{"compound": "double perovskite NbLa₂LiO₆", "method": "DFT-r2SCAN", "shear modulus [GPa]": 57, "Young's modulus [GPa]": 144}
{"compound": "Na2MgRhF8", "space_group": "Cmmm", "method": "DFT-r2SCAN", "nearest neighbours (Mg–F) [Å]": 1.87, "nearest neighbours (Rh–F) [Å]": 1.89, "nearest neighbours (Na–F) [Å]": 2.17}
{"compound": "cubic Ag₈Ca₁₉N₇", "space_group": "Fm3̄m", "method": "DFT-r2SCAN", "unscreened plasma energy of free electrons [eV]": 2.06, "lowest plasmon [eV]": 10.49, "plasmonic quality −ε1/ε2 at 633 nm": 0.19, "sunlight absorbed by an opaque piece [%]": 57, "daylight through a 10 nm film [%]": 44, "mean interband ε2 from 800 to 2500 nm": 9.1}
{"compound": "crystalline Hf3WN4 on amorphous ZrO2 with 4.5 O/nm² between them", "method": "DFT-r2SCAN", "remark": "a learned potential made the glass; this method failed its lab check", "effective work function [eV]": 3.959}
{"compound": "triclinic C₁₂H₈F₂OS", "space_group": "P1̄", "method": "r2SCAN+rVV10", "electrons per atom (filled shells, C 2p)": 2.8, "band centre from the valence band top (filled shells, C 2p) [eV]": -4.69, "electrons per atom (filled shells, H 1s)": 0.7, "band centre from the valence band top (filled shells, H 1s) [eV]": -5.70, "electrons per atom (filled shells, O 2p)": 4.7, "band centre from the valence band top (filled shells, O 2p) [eV]": -3.92}
{"compound": "wurtzite-stannite SnHgAg₂Se₄", "system": "interstitial silver diffusion, path: the easiest", "method": "r2SCAN+rVV10 on a learned potential's paths", "migration barrier [eV]": 0.19}
{"compound": "tetragonal In₂TiMg(103)", "space_group": "P4/mmm", "method": "r2SCAN+rVV10", "surface energy [J/m2]": 1.0}
{"compound": "monoclinic CrKP₄O₁₂", "space_group": "C2/m", "method": "r2SCAN+U", "energy above hull [meV/atom]": 0.0, "density [g/cm³]": 2.57}
{"compound": "rhombohedral Pd₄CaO₈", "space_group": "R3̄m", "system": "+1.5% (0001) biaxial strain", "method": "DFT (LDA)", "energy relative to the unstrained cell [meV/atom]": 4.520, "mean in-plane stress, positive in tension [GPa]": 3.364}
{"compound": "orthorhombic ZnSe₂O₅", "space_group": "Pbcn", "method": "r2SCAN+SOC", "valence spin splitting [meV]": 0.00, "valence spin splitting coefficient α [eV Å]": 0.00, "conduction spin splitting [meV]": 0.00, "conduction spin splitting coefficient α [eV Å]": 0.00}
{"compound": "tetragonal Rh₂RuYC", "space_group": "P4/mmm", "method": "DFT-PBEsol", "remark": "without LO-TO splitting", "highest zone-center phonon [cm-1]": 425}
{"compound": "La6Rh3Pd", "space_group": "R3", "method": "DFT-r2SCAN", "magnetic moment [μB/atom]": 0.0}
{"compound": "C8H2Cl4O4", "space_group": "C2/m", "system": "at 3 GPa", "method": "r2SCAN+D3(BJ)", "theoretical smallest direct gap [eV]": 3.559}
{"compound": "tetragonal NbAs", "space_group": "P4/nmm", "method": "DFT-r2SCAN", "formation energy [eV/atom]": -0.6}
{"compound": "BaAsH", "space_group": "R3m", "system": "on the lattice of BaPH", "method": "DFT-r2SCAN", "mean distance to the nearest neighbour [Å]": 1.978, "mean distance from the As site to its first shell of neighbours [Å]": 1.543}
{"compound": "LaAgTa2O7", "space_group": "I-4m2", "method": "DFT-r2SCAN", "electron density of states mass [m_e]": 1.4, "effective density of conduction states at 300 K [per cm³]": 4e+19, "distance to the next conduction band [eV]": 0.05, "hole mass [m_e]": 7.5, "hole density of states mass [m_e]": 13, "effective density of valence states at 300 K [per cm³]": 1.2e+21}
{"compound": "monoclinic ScY₅P₆", "space_group": "C2/m", "method": "DFT-r2SCAN", "elastic constant (C46) [GPa]": 16.9}
{"compound": "orthorhombic Fe₄Nd₂Ba₂O₁₁", "space_group": "Cmmm", "method": "r2SCAN+U", "largest spin moment within a sphere without 4f moments [μB]": 3.83}
{"compound": "Mg2Ag5Ga2", "space_group": "C2/c", "method": "DFT-r2SCAN", "theoretical band gap [eV]": 0.0}
{"compound": "monoclinic CH₄EuNaO₇P₂", "space_group": "P2₁/c", "method": "DFT-HSE06", "theoretical band gap [eV]": 3.2}
{"compound": "monoclinic AuLaSO₂", "space_group": "P2₁", "system": "-2.4% (001) biaxial strain", "method": "DFT-PBEsol", "lowest optical phonon at the zone centre (negative if imaginary) [cm⁻¹]": 42.64}
{"compound": "tetragonal Nb₄Ta₄ZrHf", "space_group": "P4/m", "system": "spin-orbit: if heavy", "method": "Eliashberg theory (on r2SCAN's linear response, with PBEsol's spin-orbit correction)", "superconducting temperature by isotropic Eliashberg theory [K]": 15.4, "superconducting temperature by anisotropic Eliashberg theory in r2SCAN, with any correction for spin-orbit coupling [K]": 15.7, "electron-phonon coupling λ": 1.48, "logarithmic mean energy of the phonons that couple in r2SCAN, with any correction for spin-orbit coupling [meV]": 12.0, "Sommerfeld coefficient γ in r2SCAN, with any correction for spin-orbit coupling [mJ/(mol K²)]": 88.40, "London penetration depth without defects in r2SCAN, with any correction for spin-orbit coupling [nm]": 62}
{"compound": "tetragonal AlGaSrSe₄", "space_group": "P4/nbm", "system": "negative charge carriers (e⁻)", "method": "r2SCAN+SOC", "Seebeck coefficient at 300 K (doping 1e+18 per cm³) [μV/K]": -361, "Seebeck coefficient at 300 K (doping 1e+19 per cm³) [μV/K]": -174, "Seebeck coefficient at 300 K (doping 1e+20 per cm³) [μV/K]": -53}
{"compound": "florenskyite (FeTiP)", "system": "dilute limit of Ta doping", "method": "DFT-r2SCAN", "remark": "it replaces Ti; with a chemical potential of -2.06 eV for the replaced atom", "heat of solution from its element [eV]": -1.18}
{"compound": "amorphous Al2O3", "system": "interstitial N", "method": "DFT-HSE06", "remark": "this method missed its lab check; a learned potential made the glass; often inside a band", "standard deviation over sites of the vertical level above valence band (charge -2 to -3) [eV]": 0.82}
{"compound": "monoclinic BaPoO₃", "space_group": "P2₁/m", "method": "DFT-r2SCAN", "hole mass (along a) [m_e]": 0.14, "hole mass (along b) [m_e]": 5.5, "hole mass (normal to the ab plane) [m_e]": 24}
{"compound": "CuAu-type IrNb", "system": "As_Ir center, 1/16 substitution", "method": "OFR2", "density of states within about 0.4 eV of the Fermi level [states/eV per atom]": 0.765}
{"compound": "rock-salt CaTe", "space_group": "Fm3̄m", "system": "r2SCAN+rVV10 optimized structure", "method": "r2SCAN0", "theoretical least direct gap [eV]": 4.47}
{"compound": "AgSeH", "space_group": "Ama2", "method": "DFT-r2SCAN", "hole mass (along a) [m_e]": 0.16, "hole mass (along c) [m_e]": 0.88, "hole mass (along b) [m_e]": 1.2}
{"compound": "interface of AlGaAs (6.25% Al) with AlAs on GaAs(001)", "method": "HSE06+SOC", "electron barrier from the first layer into the second [eV]": 0.048, "hole barrier from the first layer into the second [eV]": 0.550, "theoretical first layer's gap [eV]": 1.373, "theoretical second layer's gap [eV]": 1.971}
{"compound": "cubic Ni₅Nb", "space_group": "F4̄3m", "system": "at 6 gigapascals", "method": "DFT-r2SCAN", "remark": "without LO-TO splitting", "highest zone-center phonon [cm-1]": 474}
{"compound": "orthorhombic Al₆Cu₆Mg", "space_group": "Immm", "method": "DFT-r2SCAN", "volume [Å³/atom]": 14}